PET-MAD-S 1.6 (machine-learned potential) run on HgZn4Te4S [I-4] finished: min. optical phonon freq. at Γ (imag. as negative) = 46.43 cm⁻¹